Computed values

Formula  Symmetry  Theory  Remark  Mean electron effective mass [m_e]
InN3Sc2  #164  optB88-vdW  -  0.52
ordered Zn0.2Cd0.8S0.2Se0.4Te0.4  #8  PBE  -  0.06
MgGeO3  R-3c  mBJ  -  0.44
ordered Mg0.5Zn0.5Se  #166  PBEsol  doubtful: the gap is so narrow that the bands may be inverted  0.22
wulfenite (MoO4Pb)  -  LDA  -  0.88
delafossite CuO2Rh  -  PBEsol  -  0.53
antifluorite K2Se  Fm-3m  PBEsol  -  0.32
GeNaS4Y  #4  r2SCAN  -  1.62